Computed values

crystal	symmetry	case	observed	theory	result
CaCuZnP2	P3m1, no. 156	-	-	r2SCAN+rVV10	cell volume per atom 17.9 Å³/atom
CsRb2AuGe4	Pmmn, no. 59	-	-	r2SCAN+rVV10	magnetic moment per atom 0.00 μB per atom
In3Ga3Se4Te2	Cm, no. 8	two-dimensional (2D) nanosheet, 2 layers	-	PBE+D3(BJ)	cleaving energy 0.33 J m-2
LiMg2HgCd2	Pmma, no. 51	-	-	PBEsol	magnetic moment per atom 0.00 μB per atom
Suzuki-phase Na6FeCl8	-	-	-	r2SCAN+U	E_form -1.91 eV per atom
CaZn2Sb2	P-3m1	at 6 GPa	-	PBEsol	lowest optical phonon frequency at Γ (imaginary shown as negative) 49.31 cm^-1
Li2CoCrO4	R-3m, no. 166	-	-	r2SCAN+U	density 4.66 g cm⁻³; signed distance to the hull of all other phases (positive above) 38 meV atom⁻¹
Eu2SrIrO6	Fm-3m, no. 225	-	-	PBEsol	maximum spin magnetic moment on a single atom 6.478 Bohr magnetons
NiMo	Pm-3m, no. 221	on the lattice of WMo	-	PBEsol	N(E) within ~0.2 eV of E_F 1.966 states/eV per atom; maximum spin magnetic moment on a single atom 0.000 Bohr magnetons; Drude ħω_p (rms average over x, y and z) 5.712 eV; ⟨ρλ⟩ (orientational average) 5.239 10⁻¹⁶ Ω m²
VNbCP	R3m	-	-	MACE-MPA-0 (machine-learned potential)	C44 61.81 GPa; isotropic Poisson ratio (VRH) 0.319; isotropic aggregate V_P 6.807 km/s; polycrystalline shear wave velocity 3.511 km/s; Debye temperature from elastic wave velocities 502.8 K
CrPdP	Pnma	-	-	PBE	E_form -0.37 eV per atom
CaPd2Al3	P6/mmm, no. 191	-	-	r2SCAN+rVV10	density 5.21 g cm⁻³; signed distance to the hull of all other phases (positive above) 49 meV atom⁻¹; crystal binding energy relative to isolated atoms 4.47 eV per atom; total DOS at the Fermi energy 0.51 per eV per atom
Lu8Os3O12F24	P-4m2, no. 115	-	-	HSE06, on the structure from r2SCAN, of the electrons alone, at long wavelengths	HSE06 refractive index 1.480; birefringence Δn calculated with HSE06 0.005
Ir2SbAsTe2	P2_1, no. 4	-	-	r²SCAN	density 10.94 g cm⁻³; signed distance to the hull of all other phases (positive above) 30 meV atom⁻¹; crystal binding energy relative to isolated atoms 4.50 eV per atom
RbO3I	R3m, no. 160	-	-	PBEsol	lowest optical phonon frequency at Γ (imaginary shown as negative) 81.13 cm^-1
Tl2WMoO8	P3	-	-	r²SCAN	ε_∞ (r2SCAN) 3.73
RbAgHgS2	Cmme, no. 67	-	-	HSE06	calculated energy band gap 2.07 eV
Rh3Pt4Cu2	P-3m1	-	-	PBEsol	E_form -0.05 eV per atom
AuCdSb	F-43m	-	-	r2SCAN, from the optical spectrum	Drude plasma frequency 4.72 eV
Janus SnSSe	-	two-dimensional (2D) nanosheet, 1 layer	-	PBE+D3	cleaving energy 0.29 J m-2
MgP4	P2_1/c, no. 14	-	-	r²SCAN	E_form -0.40 eV per atom
K4ZnAs2	R-3m	+1% biaxial strain in the (0001) plane	-	PBEsol	calculated smallest valence-to-conduction band gap at the same k-point 0.797 eV
TlAgTe	P4/nmm, no. 129	-	-	r2SCAN+rVV10	calculated energy band gap 0.63 eV
Tl2CdSnSe4	I-42m, no. 121	-	density 7.144 g/cm³ (α, tetragonal, from X-ray lattice parameters)	r2SCAN+rVV10	density 7.12 g cm⁻³; signed distance to the hull of all other phases (positive above) -20 meV atom⁻¹; crystal binding energy relative to isolated atoms 3.10 eV per atom
YCBr	C2/m, no. 12	-	-	r2SCAN+rVV10	minimum plasma frequency over polarization directions 0.39 eV; integrated solar absorptance A_sol of an optically flat surface 54 %; −Re(ε)/Im(ε) at a wavelength of 633 nm 0.00; reflectance at 633 nm 35 %; daylight transmittance at a film thickness of 10 nm 93 %; polarization contrast in reflectance at 633 nm 82 points
Sc2MgIn	Fm-3m, no. 225	-	-	r²SCAN	shear modulus 36 GPa; E-modulus 91 GPa
TlPdF3	Pm-3m, no. 221	-	-	r2SCAN linear response, Monte Carlo	antiferromagnetic ordering temperature T_N from linear-response exchange parameters 771 K
ThOsAl2P	I4mm, no. 107	-	-	r²SCAN	bulk modulus K 109 GPa
LiN3	R-3m, no. 166	-	-	mBJ	average electron effective mass 2.53 mₑ
Ba4ZrTi3O12	R3m	-	-	r2SCAN+rVV10	magnetic moment per atom 0.00 μB per atom
Hf3TiC4	Pm-3m, no. 221	-	-	PBE	calculated energy band gap 0.00 eV
Ag2Hg2GeO4	C2	temperature: 300	-	Boltzmann equation in PET-MAD, on a structure that the potential relaxed and DFT didn't	orientationally averaged κ_ph at room temperature from the BTE with MLIP force constants 2.32 W/m-K; lattice thermal conductivity (LTC) along the highest-LTC direction, MLFF-based BTE, 300 K 2.71 W/m-K; Boltzmann-transport lattice thermal conductivity κ_l along the poorest-conducting direction at room temperature from a machine-learned force field 2.10 W/m-K; ratio of maximum to minimum directional lattice thermal conductivity at room temperature from the Boltzmann transport equation with a machine learning interatomic potential 1.29; κ_L,avg (300 K, isotopically pure, BTE, MLIP) 2.33 W/m-K; mode-averaged relative phonon linewidth ⟨Γ/ω⟩ (MLFF + BTE, 300 K) 3.9 %